Calculated properties

CrGeO4 (I4_1md) | DFT-r2SCAN | volume of the conventional unit cell 224.6 Å³ | number of atoms in the cell 24
InNbO4 (P2/c) | LAK | volume of the conventional unit cell 151.0 Å³ | number of formula units Z 2
Mo4NbN4 (I4/m) | DFT-PBEsol | volume of the conventional unit cell 191.0 Å³ | number of formula units Z 2
ordered Sr0.5Ca1.5Zn (P4/mmm) | DFT-r2SCAN | volume of the conventional unit cell 192.1 Å³ | number of atoms in the cell 6
GdMnSb2O8 (P2) | DFT-PBEsol | volume of the conventional unit cell 144.7 Å³ | number of atoms in the cell 12
Tl3SO4F (P-43m) | vdW-DF3-opt2 | volume of the conventional unit cell (9 atoms) 173.9 Å³
LiInSi2O6 (C2/c) | DFT-r2SCAN | volume of the conventional unit cell 450.8 Å³ | number of atoms in the cell 40 | volume per atom 11.27 Å³
Ba2Hf3O8 (C2/m) | DFT-r2SCAN | volume of the conventional unit cell 426.4 Å³ | number of atoms in the cell 26
FeRh4Ga3 (P4/mmm) | DFT-r2SCAN | volume of the conventional unit cell 107.7 Å³ | number of formula units Z 1
SrCO3 (R3m) | PBEsol+D3(BJ) | volume of the conventional unit cell (hexagonal axes, Z = 3) 180.4 Å³
RbHgF3 (Pm-3m) | WC | volume of the conventional unit cell (5 atoms) 94.12 Å³
Ti4Co7Ge6 (Im-3m) | DFT (LDA) | volume of the conventional unit cell (34 atoms) 419.9 Å³ | volume per atom 12.35 Å³